Ti5Fe3 in Immm, (031) surface by r²SCAN => surface energy 2.2 J/m2
As2Rb3Sc in Ibam, orthorhombic by r²SCAN+rVV10 => electron density of states mass 0.44 m_e, effective density of conduction states at 300 K 7.2e+18 per cm³, distance to the next conduction band 0.64 eV, hole mass 0.86 m_e, hole density of states mass 1.2 m_e, effective density of valence states at 300 K 3.4e+19 per cm³
Co8FeY3 in R-3m, rhombohedral by r²SCAN => mean Bader basin volume (Y) 14.5 Å³, mean Bader basin volume (Fe) 15.2 Å³, mean Bader basin volume (Co) 14.8 Å³
AsLa6Si2Te3 in C2/m, monoclinic by r²SCAN+rVV10 => wavelength (dip in reflectance) 630 nm, reflectance (dip in reflectance) 28 %